When Ga7PAs4Sb2 (space group R3m) is calculated with DFT-PBEsol, the volume of the conventional unit cell (hexagonal axes, 42 atoms) is 1005 Å³ and the volume per atom is 23.93 Å³.

When TiPt2Se3Te3 (space group P3m1, no. 156) is calculated with optB88-vdW, the volume of the conventional unit cell (9 atoms) is 225.2 Å³ and the volume per atom is 25.02 Å³.

We ran PBE+D3(BJ) on mercury sulfide (space group P63/mmc, no. 194) and found that its volume of the conventional unit cell is 84.63 Å³ and its number of atoms in the cell is 4.

We ran SOGGA on Li2MnCl4 (space group I-42m) and found that its volume of the conventional unit cell is 325.4 Å³ and its number of formula units Z is 2.

When LaIrAl3 (space group I4mm, no. 107) is calculated with r²SCAN+D3(BJ), the volume of the conventional unit cell (10 atoms) is 198.5 Å³ and the volume per atom is 19.85 Å³.

We ran DFT-PBE on In2CuSn (space group P4/mmm) and found that its volume of the conventional unit cell (Z = 1) is 89.32 Å³.

When Zn3CoTe5 (space group Pm, no. 6) is calculated with r²SCAN+rVV10, the volume of the conventional unit cell is 1900 Å³ and the number of atoms in the cell is 72.

We ran DFT (LDA) on Ga5AlN5As (space group P3m1, no. 156) and found that its volume of the conventional unit cell is 151.4 Å³ and its number of atoms in the cell is 12.

We ran DFT-PBEsol on TaPd2 (space group Immm) and found that its volume of the conventional unit cell is 91.58 Å³, its number of formula units Z is 2 and its volume per atom is 15.26 Å³.

We ran DFT-PBEsol on Cu2CoRhO4 (space group C2/m, no. 12) and found that its volume of the conventional unit cell is 169.3 Å³ and its number of atoms in the cell is 16.

When Gd3SnN (space group Pm-3m) is calculated with DFT (r2SCAN), the volume of the conventional unit cell (5 atoms) is 114.1 Å³.

When CaNi2Al (space group Pmma, no. 51) is calculated with DFT (r2SCAN), the volume of the conventional unit cell is 134.5 Å³ and the number of atoms in the cell is 8.